Calculated properties

Formula  Symmetry  Theory  Result
ReTcO₆  Fm-3m, no. 225  r2SCAN  cell volume V 418.6 Å³; number of atoms in the cell 32; volume per atom 13.08 Å³
AgMnSe2  P-3m1  r2SCAN+rVV10  volume of the conventional unit cell 79.85 Å³; number of formula units Z 1
BaCuSF  P4/nmm  r2SCAN+D3(BJ)  unit cell volume 150.0 Å³; number of formula units Z 2
Zn₂In₂S₅  P-3m1, no. 164  PBE+D3(BJ)  cell volume (Z = 1) 174.1 Å³